We ran optB88-vdW on MgZrRu₄ (F4̄3m, no. 216) and found that its cell volume (Z = 4) is 392.9 Å³.

We ran PBEsol on Ni₃Sb (Pm3̄m, no. 221) and found that its unit-cell volume (Z = 1) is 49.81 Å³.

When Fe3NiAs8 (P2/m) is calculated with PBE, the volume of the conventional unit cell is 187.2 Å³, the number of formula units Z is 1 and the volume per atom is 15.60 Å³.

We ran PET-OMat-S (machine-learned potential) on CuBiSe2 (R-3m) and found that its unit cell volume (hexagonal axes) is 270.8 Å³ and its number of atoms in the cell is 12.

We ran LDA on KH (Fm-3m) and found that its conventional cell volume is 163.2 Å³ and its number of atoms in the cell is 8.

When hübnerite (manganese(II) tungstate) is calculated with PBEsol, the cell volume is 134.7 Å³ and the number of atoms in the cell is 12.

We ran AM05 on Cd₄ZnSeTe₄ (I4̄m2, no. 119) and found that its unit-cell volume is 634.5 Å³ and its number of formula units Z is 2.

We ran r2SCAN on Y₂TaRu₅B₂ (P4/mbm, no. 127) and found that its unit cell volume (20 atoms) is 288.4 Å³ and its volume per atom is 14.42 Å³.

We ran SevenNet-0 (machine-learned potential) on CrW₇B₈ (C2, no. 5) and found that its unit cell volume is 332.8 Å³ and its number of atoms in the cell is 32.

We ran PBEsol on SrIn2Al2 (Imm2) and found that its unit cell volume (Z = 2) is 248.7 Å³ and its volume per atom is 24.87 Å³.

We ran rigid-ion Morse (force field) on strontium orthosilicate (I4/mmm, no. 139) and found that its unit cell volume is 174.8 Å³ and its number of formula units Z is 2.

We ran r2SCAN+rVV10 on nitrosyl tetrafluoroborate (Pnma, no. 62) and found that its cell volume V (Z = 4) is 314.4 Å³.

We ran EAM (force field) on B2 PtAl (Pm-3m) and found that its cell volume V is 30.84 Å³ and its number of formula units Z is 1.

When Ba₄SbTe₂F₇ (P3m1, no. 156) is calculated with HSE06+D3, the unit cell volume (Z = 1) is 328.2 Å³ and the volume per atom is 23.44 Å³.

When ordered In₀.₈Ga₀.₂Sb (Imm2, no. 44) is calculated with PET-MAD-S 1.6 (machine-learned potential), the unit cell volume is 674.2 Å³ and the number of atoms in the cell is 20.

We ran SevenNet-l3i5 (machine-learned potential) on CaCo2SiGe (I4mm) and found that its unit-cell volume is 156.3 Å³ and its number of formula units Z is 2.

When InSbS₄ (P2/m, no. 10) is calculated with r2SCAN+rVV10, the unit-cell volume (Z = 1) is 138.2 Å³.

We ran PBEsol on face-centered cubic lanthanum and found that its unit-cell volume (4 atoms) is 135.2 Å³ and its volume per atom is 33.79 Å³.

When Zr₂CCl₂ (P3̄m1, no. 164) is calculated with r2SCAN+rVV10, the cell volume (5 atoms) is 91.50 Å³.

We ran SG4 on ordered SrSe₀.₅Te₀.₅ (R3̄m, no. 166) and found that its unit-cell volume (hexagonal axes, 12 atoms) is 394.3 Å³.

When Cs2PbBi2 (Ibam) is calculated with r2SCAN+rVV10, the unit cell volume (Z = 4) is 1005 Å³.

We ran SCC-DFTB (tight binding) on carbon (C2/m, no. 12) and found that its unit cell volume (12 atoms) is 72.89 Å³.

When ScZr₃N₅ (Pbam, no. 55) is calculated with r2SCAN, the volume of the unit cell (Z = 4) is 443.2 Å³.

When BaLa₂O₄ (Pnma, no. 62) is calculated with HSE06, the conventional cell volume is 500.6 Å³ and the number of formula units Z is 4.

When Ba2CdZnO2S2 (P3m1) is calculated with LDA, the cell volume V is 172.5 Å³ and the number of formula units Z is 1.

We ran RPBE on chalcopyrite lithium gallium telluride and found that its unit cell volume (Z = 4) is 514.6 Å³.

When TeSeO₄ (Ima2, no. 46) is calculated with r2SCAN, the cell volume V (24 atoms) is 377.8 Å³.

We ran r2SCAN+U on CaFeVSb₂(PO₄)₆ (R3, no. 146) and found that its unit cell volume (hexagonal axes, Z = 3) is 1335 Å³.

When nickel monoboride (Pnma, no. 62) is calculated with PBEsol, the volume of the conventional unit cell is 62.97 Å³ and the number of formula units Z is 4.

We ran r2SCAN+SOC on SrAg₃Al₂ (P6/mmm, no. 191) and found that its volume of the conventional unit cell (Z = 1) is 123.8 Å³.

When ZrTa2Si6 (C222) is calculated with r2SCAN, the volume of the conventional unit cell (18 atoms) is 271.2 Å³.

We ran r2SCAN on Na₂LiCuF₆ (P2₁/c, no. 14) and found that its conventional cell volume is 214.4 Å³ and its number of atoms in the cell is 20.